Calculated properties

Ba2LaNbO6 [C2/m], +3% [010] uniaxial strain / PET-MAD-S 1.6 (machine-learned potential) / energy relative to the unstrained cell 5.904 meV/atom / uniaxial stress, positive in tension 3.870 GPa
Sc4N2Te3 [Pnma], under uniaxial strain of +3% in the [100] direction, other dimensions fixed / DFT-PBEsol / energy relative to the unstrained cell 6.354 meV/atom / uniaxial stress, positive in tension 3.010 GPa
ordered GaTe0.5Se0.5 [Ima2], under biaxial strain of +1.5% in the (001) plane / MACE-MPA-0 (machine-learned potential) / energy relative to the unstrained cell 2.188 meV/atom / mean in-plane stress, positive in tension 0.837 GPa
ordered Cs0.5K0.5CuC2 [P4/mmm], +1.5% equibiaxial strain in (001), other strain components zero / DFT-r2SCAN / energy relative to the unstrained cell 1.268 meV/atom / mean in-plane stress, positive in tension 0.575 GPa
dhcp aluminium [P63/mmc], +2.25% equibiaxial strain in (0001), other strain components zero / EAM (force field) / energy relative to the unstrained cell 8.930 meV/atom / mean in-plane stress, positive in tension 3.681 GPa
tetragonal hafnium(IV) oxide, under biaxial strain of -1.5% in the (110) plane / PET-OMAD-S (machine-learned potential) / energy relative to the unstrained cell 6.496 meV/atom / mean in-plane stress, positive in tension -6.708 GPa
CdI2-type silicon(IV) sulfide, +1.5% [11-20] uniaxial strain / optB88-vdW / energy relative to the unstrained cell 2.300 meV/atom / uniaxial stress, positive in tension 2.575 GPa
Hf2SnSSe5 [Cm], under uniaxial strain of +3% in the [010] direction, other dimensions fixed / PET-OMat-S+D3(BJ) (machine-learned potential) / energy relative to the unstrained cell 7.224 meV/atom / uniaxial stress, positive in tension 3.108 GPa
In7Sn2 [P-31m], +1.6% equibiaxial strain in (11-20), other strain components zero / DFT-r2SCAN / energy relative to the unstrained cell 3.833 meV/atom / mean in-plane stress, positive in tension 1.452 GPa
ordered Sn0.25Si0.75 [P-3m1], +3% [0001] uniaxial strain / PET-OMAD-S (machine-learned potential) / energy relative to the unstrained cell 8.568 meV/atom / uniaxial stress, positive in tension 3.870 GPa
GaAl2N3 [I4/mmm], -2.4% equibiaxial strain in (001), other strain components zero / DFT-PBEsol / energy relative to the unstrained cell 20.43 meV/atom / mean in-plane stress, positive in tension -16.56 GPa
Y4SnTe4 [C2/m], under biaxial strain of -1.5% in the (100) plane / MACE-MPA-0 (machine-learned potential) / energy relative to the unstrained cell 3.257 meV/atom / mean in-plane stress, positive in tension -1.066 GPa